Simulation summary

When KCuPO4·H2O [No. 14] is calculated with r2SCAN+U, the antiferromagnetic transition temperature is 14 K, the T_MF is 60 K, the Curie–Weiss temperature is -61 K, the magnon energy bandwidth is 31 meV and the maximum magnon velocity is 14 km s⁻¹.

When CrPaO4 [No. 60] is calculated with r2SCAN+U, the antiferromagnetic transition temperature is 10 K, the T_MF is 20 K, the Curie–Weiss temperature is -15 K, the magnon energy bandwidth is 3.7 meV, the maximum magnon velocity is 1.2 km s⁻¹ and the minimum magnon velocity v_min is 0.80 km s⁻¹.

When Zr2NiAl3 [No. 166] is calculated with r2SCAN (remark: The state that began with all its spins parallel has moments of quite other sizes, and lies 10 meV per spin above this order in r2SCAN, which is far less than in the model. So its spins don't follow the model, and none of these values can be relied on), the antiferromagnetic transition temperature is 263 K, the T_MF is 329 K and the magnon energy bandwidth is 492 meV.

We ran r2SCAN on LaFeC [No. 69] (remark: The state that began with all its spins parallel has moments of quite other sizes, and lies 16 meV per spin above this order in r2SCAN+rVV10, which is far less than in the model. So its spins don't follow the model, and none of these values can be relied on) and found that its antiferromagnetic transition temperature is 289 K, its T_MF is 424 K, its Curie–Weiss temperature is -271 K, its magnon energy bandwidth is 285 meV, its maximum magnon velocity is 110 km s⁻¹ and its minimum magnon velocity v_min is 23 km s⁻¹.

We ran r2SCAN on CuCrGeS4 [No. 74] and found that its antiferromagnetic transition temperature is 96 K, its T_MF is 142 K, its Curie–Weiss temperature is -57 K, its magnon energy bandwidth is 38 meV, its maximum magnon velocity is 13 km s⁻¹ and its minimum magnon velocity v_min is 4.1 km s⁻¹.

When CrO(PO4) [No. 62] is calculated with r2SCAN+U, the antiferromagnetic transition temperature is 15 K, the T_MF is 27 K, the Curie–Weiss temperature is -16 K, the magnon energy bandwidth is 14 meV, the maximum magnon velocity is 5.2 km s⁻¹ and the minimum magnon velocity v_min is 3.0 km s⁻¹.

When Fe2InI8 [No. 8] is calculated with r2SCAN+U+rVV10, the antiferromagnetic transition temperature is 38 K, the T_MF is 54 K, the Curie–Weiss temperature is -54 K, the magnon energy bandwidth is 7.0 meV, the maximum magnon velocity is 4.6 km s⁻¹ and the minimum magnon velocity v_min is 2.2 km s⁻¹.

We ran r2SCAN+U on Rb3ZnNi2F9 [No. 164] and found that its antiferromagnetic transition temperature is 61 K, its T_MF is 121 K, its Curie–Weiss temperature is -133 K, its magnon energy bandwidth is 30 meV, its maximum magnon velocity is 11 km s⁻¹ and its minimum magnon velocity v_min is 6.5 km s⁻¹.